Simulation summary

HISS run on Fe4La4Si3Ge5 (Cm) (remark: doubtful: it includes the strain energy of another functional's geometry) finished: energy of mixing from LaFeSi2 and LaFeGe2 in the P21/m structure = -12.30 meV/atom